DFT results

MnFe5Sn2 (Amm2) by PET-OMat-S (machine-learned potential) → unit cell volume 224.5 Å³, number of atoms in the cell 16, volume per atom 14.03 Å³
TaRuFeTl (F-43m) by r²SCAN+rVV10 → cell volume (16 atoms) 245.9 Å³, volume per atom 15.37 Å³
NaPtH3 (Pm-3m) by GGA-PBEsol → cell volume V 46.40 Å³, number of atoms in the cell 5
Nb3IrPt2 (P4/mmm) by PET-OMAD-S (machine-learned potential) → cell volume (6 atoms) 94.43 Å³, volume per atom 15.74 Å³
NbZr2N3 (P-3m1) by GGA-PBE → unit-cell volume 69.41 Å³, number of atoms in the cell 6, volume per atom 11.57 Å³
cubic ZrO2 by GGA-PBEsol → unit cell volume 129.9 Å³, number of formula units Z 4
Mg8Tl (I4/mmm) by r²SCAN → unit cell volume (18 atoms) 404.6 Å³
CsN3 (P4/mmm) by MS1 → cell volume 95.05 Å³, number of formula units Z 1, volume per atom 23.76 Å³
NiAs-type SnCu by GGA-PBEsol → unit cell volume (Z = 2) 73.35 Å³
NaBr11 (P-1) by r²SCAN+rVV10 → unit cell volume (Z = 1) 379.2 Å³, volume per atom 31.60 Å³
Ru3Pt3Ga (P4mm) by r²SCAN → unit cell volume 402.4 Å³, number of formula units Z 4
NaBi2NbO6 (P2_1/c) by GGA-PBEsol → conventional cell volume 271.6 Å³, number of formula units Z 2
UNi2P2O10 (P-1) by r²SCAN → cell volume V (15 atoms) 185.4 Å³, volume per atom 12.36 Å³
Pb4TeSe3 (Pm-3m) by PW91 → conventional cell volume (8 atoms) 250.0 Å³
TiWHfC (P-6m2) by PET-OMAD-S (machine-learned potential) → unit cell volume (Z = 2) 117.3 Å³, volume per atom 14.66 Å³
BaCr2Sb2O7 (C2) by PBE+U → conventional cell volume (Z = 2) 452.4 Å³, volume per atom 18.85 Å³
AlGaO3 (R-3) by SevenNet-0 (machine-learned potential) → cell volume (hexagonal axes) 282.6 Å³, number of atoms in the cell 30
TiGeTe4 (P2_12_12) by HSE → unit-cell volume (12 atoms) 339.5 Å³
VNi9Sn2 (P4/mmm) by r²SCAN → unit cell volume (12 atoms) 143.6 Å³
Mg3RhIn4 (I4/mmm) by r²SCAN → conventional cell volume (16 atoms) 325.4 Å³
Ba3Mn2O8 (R-3m) by r²SCAN+U → cell volume (hexagonal axes) 607.2 Å³, number of formula units Z 3
AlTaCl8 (Cmcm) by r²SCAN+rVV10 → unit-cell volume (Z = 4) 1069 Å³
PtSiS (R3m) by r²SCAN+D4 → unit cell volume (hexagonal axes, Z = 3) 160.5 Å³
Ta2NiS5 (Cmcm) by PBE+D3 → unit-cell volume 606.7 Å³, number of atoms in the cell 32
MgVAsO2F8 (Cm) by BEEF-vdW → conventional cell volume (26 atoms) 394.4 Å³
TiZr3Pd2 (P4mm) by GGA-PBEsol → unit-cell volume 110.8 Å³, number of atoms in the cell 6, volume per atom 18.46 Å³
RbK3Se2Br6Cl6 (R3m) by PBE+D3(BJ) → unit cell volume (hexagonal axes) 1590 Å³, number of formula units Z 3
RbCo5Ti5F36 (P-1) by r²SCAN+U → volume of the unit cell (Z = 1) 925.4 Å³
Mo3Te5 (C2/m) by r²SCAN+rVV10 → conventional cell volume 812.2 Å³, number of atoms in the cell 32, volume per atom 25.38 Å³
β-MoB (Cmcm) by GGA-PBEsol → unit cell volume 81.28 Å³, number of formula units Z 4
double perovskite Ba2NdNbO6 by SevenNet-0 (machine-learned potential) → conventional cell volume 327.5 Å³, number of formula units Z 2
Nb6AgTe (Cmcm) by r²SCAN → conventional cell volume (Z = 4) 637.1 Å³, volume per atom 19.91 Å³